| crystal | symmetry | functional | result |
|---|---|---|---|
| CsPF4 | C2 | r2SCAN | cell volume 247.5 Å³; number of formula units Z 2 |
| triclinic NbSn2Bi | #2 | r2SCAN+rVV10 | volume of the conventional unit cell (80 atoms) 2070 Å³; volume per atom 25.87 Å³ |
| tetragonal MgCdSe2 | #115 | r2SCAN | unit cell volume 220.1 Å³; number of formula units Z 2; volume per atom 27.51 Å³ |
| K2InH5 | P4/mmm | MS2 | unit cell volume 140.5 Å³; number of atoms in the cell 8; volume per atom 17.56 Å³ |